{"formula": "Mn3Cd2SSe4", "sg": "R3m", "xc": "HSE06", "remark": "not the ground state", "total spin moment [μB/formula unit]": 15.0}
{"formula": "PbCo4Sc5", "sg": "P4/mmm", "xc": "r²SCAN", "remark": "another spin order may be lower", "net magnetic moment [μB/formula unit]": 1.40}
{"formula": "Ti2CaTe5", "sg": "P21/m", "xc": "r²SCAN", "remark": "the magnetic order is undecided", "total spin moment per formula unit [μB]": 0.10}
{"formula": "Na2TlCeSe4", "sg": "P2/m", "xc": "r2SCAN+rVV10", "total magnetic moment [μB per formula unit]": 0.69}
{"formula": "RbHgSb", "sg": "P63/mmc", "xc": "r2SCAN+rVV10", "net magnetic moment [μB per formula unit]": 0.00}
{"formula": "Nb2MoIrO8", "sg": "Imm2", "xc": "LDA", "magnetic moment [μB per formula unit]": 0.01}
{"formula": "Fr8Te3", "sg": "Pm-3m", "xc": "r2SCAN+rVV10", "total magnetic moment [μB per formula unit]": 0.00}
{"formula": "Ti2Ba3GeO9", "sg": "Cm", "xc": "r²SCAN", "total magnetic moment [μB/formula unit]": 0.00}
{"formula": "Cu2Pd8Mn", "sg": "C2/m", "xc": "r²SCAN", "total spin moment [μB per formula unit]": 0.00}
{"formula": "Fe3MnSb8O16", "sg": "C222", "xc": "r²SCAN", "remark": "another spin order may be lower", "net moment [μB/formula unit]": 1.01}
{"formula": "VNbAs2Cl2", "sg": "P2/m", "xc": "HSE06", "net moment per formula unit [μB]": 0.00}
{"formula": "Ta4Cd3HgO14", "sg": "Pmna", "xc": "HSE06", "net magnetic moment [μB/formula unit]": 0.00}
{"formula": "Ta6Si2O11", "sg": "P-3m1", "xc": "r²SCAN", "magnetic moment per formula unit [μB]": 0.00}
{"formula": "Ni(ClO4)2", "sg": "Pa-3", "xc": "r2SCAN+U", "net moment [μB/formula unit]": 0.00}
{"formula": "RuTlRbF6", "sg": "F-43m", "xc": "GGA-PBEsol", "remark": "another spin order may be lower", "magnetic moment [μB per formula unit]": 2.00}
{"formula": "IrMg3Y4", "sg": "P4/mmm", "xc": "r²SCAN", "net moment per formula unit [μB]": 0.52}
{"formula": "ScW2C", "sg": "I4/mmm", "xc": "r2SCANh", "total magnetic moment [μB/formula unit]": 0.00}
{"formula": "NiMoP", "sg": "P-62m", "xc": "r²SCAN", "net moment per formula unit [μB]": 0.00}
{"formula": "InReO4", "sg": "C2/c", "xc": "r²SCAN", "net magnetic moment [μB per formula unit]": 0.00}
{"formula": "TiZrAu2O5", "sg": "Cm", "xc": "r2SCAN+U", "magnetic moment [μB per formula unit]": 0.00}
{"formula": "Ga4SnSb2Te", "sg": "I-4", "xc": "HSEsol", "net magnetic moment per f.u. [Bohr magnetons]": 0.00}
{"formula": "BaSbAs", "sg": "P21/m", "xc": "r2SCAN+rVV10", "magnetic moment [μB per formula unit]": 0.00}
{"formula": "Cr2La2O3Se2", "sg": "I4/mmm", "xc": "LAK", "remark": "not the ground state", "net moment per formula unit [μB]": 8.00}
{"formula": "CuAg2LiCl6", "sg": "P1", "xc": "r2SCAN+U", "total magnetic moment per formula unit [μB]": 0.00}